Computed values

compound & space group & method & isotropic shear modulus μ (Hill approximation) [GPa] & E_Hill [GPa] & elastic stiffness constant C11 [GPa] & elastic stiffness constant C12 [GPa] & elastic stiffness constant C13 [GPa] & elastic stiffness constant C33 [GPa] \\
\hline
Cd₂SnSSe₂ & I4mm, No. 107 & GGA-PBEsol & 25.94 & 68.71 & 89.04 & 64.40 & 36.97 & 132.7 \\